| formula | space group | method | remark | result |
|---|---|---|---|---|
| HSbTe2 | C2/m | r2SCAN+D3(BJ) | - | conventional cell volume 456.3 Å³; number of atoms in the cell 16; volume per atom 28.52 Å³ |
| Ti6Sn2O | Fm-3m | r²SCAN | - | conventional cell volume (Z = 4) 576.7 Å³; volume per atom 16.02 Å³ |
| Zn2(NH2)F3 | P21/m | r²SCAN | - | conventional cell volume 171.5 Å³; number of atoms in the cell 16 |
| Rh2CuAl3 | P4/mmm | PBEsol | - | conventional cell volume 78.40 Å³; number of formula units Z 1 |
| LaMnAsO | R-3m | r2SCAN+rVV10 | - | conventional cell volume (hexagonal axes) 471.4 Å³; number of atoms in the cell 24; volume per atom 19.64 Å³ |
| Ti3SiO8 | P-4m2 | LDA | - | conventional cell volume 261.2 Å³; number of formula units Z 1 |
| CoPt3 | P4/nmm | EAM (force field) | - | conventional cell volume (8 atoms) 111.7 Å³ |
| LiInSe2 | R-3m | PBEsol | - | conventional cell volume (hexagonal axes, 12 atoms) 253.0 Å³ |
| MnSiO3 | P21/c | revPBE+D3 | D3 may have made this false | conventional cell volume (40 atoms) 446.4 Å³; volume per atom 11.16 Å³ |
| SrSnAs2 | R-3m | r2SCAN+rVV10 | - | conventional cell volume (hexagonal axes) 314.0 Å³; number of formula units Z 3 |
| MgTe | F-43m | PET-OMat-S (machine-learned potential) | - | conventional cell volume 276.3 Å³; number of formula units Z 4 |
| In | I-43d | PET-OMat-S (machine-learned potential) | - | conventional cell volume 333.6 Å³; number of atoms in the cell 12 |
| SeOF2 | P21/m | r2SCAN+rVV10 | - | conventional cell volume 118.8 Å³; number of atoms in the cell 8 |
| Y3Ru2Rh | Cmmm | r²SCAN | - | conventional cell volume (Z = 4) 470.9 Å³ |
| Pt | Fm-3m | HISS | - | conventional cell volume 60.01 Å³; number of atoms in the cell 4 |
| Cu2Ni3Sn2 | C2/m | r²SCAN | - | conventional cell volume (14 atoms) 219.6 Å³ |
| HfZrPtCo | F-43m | MACE-MPA-0 (machine-learned potential) | - | conventional cell volume (Z = 4) 280.1 Å³ |
| KYSiSe3S | P21 | r²SCAN | - | conventional cell volume (Z = 2) 381.9 Å³ |
| Co3BAsO7 | Cm | PBE+U | - | conventional cell volume 568.8 Å³; number of formula units Z 4 |
| TlBiTe2 | C2/m | PBE | - | conventional cell volume 289.1 Å³; number of formula units Z 2 |
| Ga4TeSe3 | P63mc | LDA | - | conventional cell volume 402.5 Å³; number of formula units Z 2 |
| BaSrHf2O6 | I-42m | MACE-MPA-0 (machine-learned potential) | - | conventional cell volume (20 atoms) 288.4 Å³ |
| SnGeO4 | Cmmm | r²SCAN | - | conventional cell volume 128.0 Å³; number of formula units Z 2; volume per atom 10.67 Å³ |
| K4BaTa6Si4O26 | Amm2 | r²SCAN | - | conventional cell volume 1109 Å³; number of formula units Z 2; volume per atom 13.52 Å³ |
| SnGeSi2O8 | P2/m | r²SCAN | - | conventional cell volume 110.4 Å³; number of atoms in the cell 12 |
| Mg2Sn4Se5Te | P3m1 | LDA | - | conventional cell volume 299.5 Å³; number of atoms in the cell 12 |
| ScPd14In | P4/mmm | r²SCAN | - | conventional cell volume 245.9 Å³; number of atoms in the cell 16 |
| Ge3Si | P21/m | r²SCAN | - | conventional cell volume 176.4 Å³; number of atoms in the cell 8 |
| tetragonal TlInSe2 | I4/mcm | PBE | - | conventional cell volume 477.1 Å³; number of formula units Z 4 |
| GaSiSb | P-3m1 | PBEsol | - | conventional cell volume (Z = 2) 153.0 Å³ |
| Al3InS4Se2 | Cm | r²SCAN | - | conventional cell volume (20 atoms) 523.0 Å³; volume per atom 26.15 Å³ |
| Cu10Fe2Sc11ZrO25N | Pm | r2SCAN+U | - | conventional cell volume 628.5 Å³; number of formula units Z 1 |